First-principles data

## PtSnS4 in C2/m
r2SCAN+rVV10 results
mh* (3° from a*): 0.49 m0
effective mass of holes in the b direction: 0.82 m0
mh at 3° to [001]: 1.7 m0

## Na2UO4 in Pbam, holes
HSE06 + spin-orbit coupling results
thermoelectric power at 900 K and a carrier density of 1e+18 cm⁻³: 784 μV/K
thermoelectric power at 900 K and a carrier density of 1e+19 cm⁻³: 586 μV/K
thermoelectric power at 900 K and a carrier density of 1e+20 cm⁻³: 388 μV/K
thermoelectric power at 900 K and a carrier density of 1e+21 cm⁻³: 196 μV/K

## epsilon-gallium telluride
r²SCAN results
no: 3.051
n (E ∥ c): 2.654

## Mg3ZnV8O16 in C2, at 300 K
r2SCAN+U results
phonon thermal conductivity along the a axis: 25 W m⁻¹ K⁻¹
κL along b: 26 W m⁻¹ K⁻¹
c-axis lattice thermal conductivity: 24 W m⁻¹ K⁻¹

## ordered Hg0.5Cd0.5Se in Pmn21
r2SCAN + spin-orbit coupling results
remark: The undoped crystal's own electrons and holes change the coefficient by 10 μV/K or more up to 10¹⁸ per cm³ at 300 K, up to 10¹⁹ at 600 K and up to 10²⁰ at 900 K, and the second set's often at heavier doping and lower temperature too. Those values, of which some even have their sign reversed, hang on the gap, and on giving electrons and holes the same relaxation time. r2SCAN usually makes a gap too narrow. HSE06 gives these bands a gap of 0.56 eV
undoped c-axis Seebeck coefficient at room temperature: -188 μV/K
undoped c-axis Seebeck coefficient at 600 K: -128 μV/K
undoped c-axis Seebeck coefficient at 900 K: -109 μV/K

## Cu2In2Se3S in C2, F(S) center, in the growth that favours it most
r2SCAN with HSE06 band edges results
defect formation energy at the valence band maximum (q = +1): 0.56 eV
defect formation energy at the valence band maximum (q = 0): 1.43 eV
defect formation energy at the valence band maximum (q = -1): 2.43 eV

## Mn2WO5 in P-1
r2SCAN+U results
formation energy: -2.15 eV per atom

## C4H5N3S in P-1
r2SCAN+rVV10 shifted to the HSE06 gap results
refractive index (589 nm, nearly ⊥ ab plane): 1.57
refractive index n at 18° from [100] (λ = 589 nm): 1.79
refractive index for 589 nm light polarised at an angle of 26° to the b-axis: 2.12

## IrTaO4 in I41md
HSE results
high-frequency relative permittivity: 6.27
index of refraction (n): 2.50
double refraction: 0.113
normal-incidence reflectance below the band gap: 0.184
αel: 10.4 Å³ per formula unit

## PtCuPTe2 in Cmc21
GGA-PBEsol results
mean atomic volume: 21.1 Å³ per atom

## Ca2MgSi2O7 in P-421m
RPBE results
lattice parameter a: 7.990 angstrom
cell length c: 5.132 angstrom
experimental value: a = 7.843, c = 5.01 Å (akermanite (melilite type))

## Ag2NiFeF7 in Imma
r2SCAN+U shifted to the HSE06 gap results
computed optical absorption onset relative to Eg: 0.13 eV
direct optical absorption onset E_onset at 10 μm⁻¹: 5.45 eV
direct absorption coefficient at 589 nm: 0.00 per μm
theoretical maximum power conversion efficiency of a 0.5 μm thick solar cell from direct absorption: 8.0 %

## Y2Fe2Si2C in C2/m
r²SCAN results
elastic stiffness constant C11: 218 GPa
elastic stiffness constant C12: 44.0 GPa
elastic stiffness constant C13: 37.8 GPa
elastic stiffness constant C22: 239 GPa
elastic stiffness constant C23: 83.5 GPa
elastic stiffness constant C33: 194 GPa

## Ge5SSe2Te2 in R-3m, at 2 GPa
SOGGA11 results
mean atomic volume: 21.3 Å³ per atom

## Hf3Fe2Zn in P4/mmm
r²SCAN results
remark: metallic, and in good metals electrons carry most of the heat
B/G ratio: 2.08
compressional wave velocity: 4.27 km/s
shear sound velocity: 2.31 km/s
average acoustic velocity: 2.58 km/s
Debye temperature: 302 K
κL,min: 0.77 W m⁻¹ K⁻¹

## C6H18MgN4O12S2 in P-1
r2SCAN+rVV10 results
valence-band separation Ev1 − Ev2: 0.27 eV